DFT results

Crystal	Symmetry	System	Functional	Remark	Result	experimental value
CoNi3	P-6m2	biaxially strained by +1.5% in the (0001) plane, cell otherwise fixed	HSE06	-	total magnetic moment per atom 1.12 Bohr magnetons per atom	unstrained Co0.25Ni0.75 (alloy, Fm-3m): saturation moment per atom 0.89 μB
ZnInAsSe	R3m	(0001) biaxial strain, ε = -0.5%	MACE-MPA-0 (machine-learned potential)	-	cell volume per atom 26.7 Å³/atom	-
C18H24N2O4Pd	P-1	-	r2SCAN+rVV10	-	cell volume per atom 8.7 Å³/atom	-
Ba2YCu2CoO7	Ima2	wavelength: 633, thickness: 10	r2SCAN	-	color coordinate b* -2; metric chroma (C*) 5; solar absorption efficiency of a flat surface 76 %; daylight transmittance at a film thickness of 10 nm 80 %; energy width of the hyperbolic regime 0.00 eV; reflectance contrast between polarisations at 633 nm 1 points	-
BaAl2Cl8	P2/c	-	r2SCAN+rVV10	-	cell volume per atom 29.5 Å³/atom	-
NaMg4V3O12	I-42d	-	r2SCAN	-	total magnetic moment per atom 0.00 Bohr magnetons per atom	-
TlAlPAs	P-4m2	-	LDA	doubtful: the gap is so narrow that the bands may be inverted	conduction-band effective mass 0.03 m_e	-
KSi	I4_1/acd	-	r2SCAN + spin-orbit coupling	-	valence-band spin splitting 0.00 meV; spin-splitting coefficient α_VB 0.00 eV Å; CB spin splitting 0.00 meV; conduction-band spin-splitting constant α 0.00 eV Å	-
Ti2GaN	P63/mmc	-	r2SCAN	-	formation energy per atom -1.33 eV per atom	-
In4S3	Pnnm	-	HSE06 + spin-orbit coupling	-	thermoelectric power of the undoped crystal at 600 K with density-of-states scattering -651 uV/K; thermoelectric power of the undoped crystal at 900 K with density-of-states scattering -498 uV/K	-
Tb2Co2Ni15	R-3m	-	r2SCAN	-	average energy of a set of vacancies 1.49 eV	-
Gd3CuO6	P-1	temperature: 300, grain: 50	Boltzmann equation in r2SCAN+U	without scattering by spins	average lattice thermal conductivity at 300 K from the Boltzmann transport equation with r2SCAN+U 3.69 W/(m K); r2SCAN+U BTE phonon thermal conductivity κ_ph in the direction of poorest heat conduction at 300 K 3.09 W/(m K); lattice thermal conductivity anisotropy κ_max/κ_min at 300 K (r2SCAN+U, BTE) 1.33; orientationally averaged lattice contribution to the thermal conductivity for a crystallite size of 50 nm at 300 K (DFT+U, r2SCAN functional) 2.4 W/(m K)	-